Computed values

compound	space group	system	functional	remark	result
YLuCo2C2	Fmmm	-	MACE-MPA-0 (machine-learned potential)	-	maximum phonon frequency at Γ (simulation cell) 928.9 cm⁻¹; mixing enthalpy with respect to P42/mmc YCoC and P42/mmc LuCoC 5.689 meV/atom
ordered Zr1.5Ti1.5Sn	P-6m2	SL with (m, n) = (1, 1)	MACE-MPA-0 (machine-learned potential)	-	maximum phonon frequency at Γ (simulation cell) 179.2 cm⁻¹
WS3	P4/nmm	-	PET-MAD-S 1.6 (machine-learned potential)	doubtful: it relaxed to a cell whose proportions differ from the given one's by over 8%	maximum phonon frequency at Γ (simulation cell) 537.6 cm⁻¹
Sr2TiSnO6	Fm-3m	-	rigid-ion Morse (force field)	-	maximum phonon frequency at Γ (simulation cell) 872.6 cm⁻¹
ordered Rb0.5K0.5AuC2	I4/mmm	-	PET-OMat-S+D3(BJ) (machine-learned potential)	-	maximum phonon frequency at Γ (simulation cell) 1988 cm⁻¹; mixing enthalpy with respect to P4/mmm KAuC2 and P4/mmm RbAuC2 5.111 meV/atom
MgBeSn2P2As2	P1	-	HSE06	-	maximum phonon frequency at Γ (simulation cell) 531.9 cm⁻¹; mixing enthalpy with respect to Cc BeSnPAs and Cc MgSnPAs 26.38 meV/atom
Cu2ZnSnS2Te2	Fmm2	-	r²SCAN	-	maximum phonon frequency at Γ (simulation cell) 287.6 cm⁻¹
Ba3SiSeS3O	R3m	-	r2SCAN+D3(BJ)-ATM	-	maximum phonon frequency at Γ (simulation cell) 875.6 cm⁻¹; mixing enthalpy with respect to R3m Ba3SiS4O and R3m Ba3SiSe4O -4.684 meV/atom
K3Bi3TeS2Se3	Cm	-	r²SCAN	-	maximum phonon frequency at Γ (simulation cell) 211.8 cm⁻¹; mixing enthalpy with respect to R3m KBiSSe and R3m KBiTeSe 16.03 meV/atom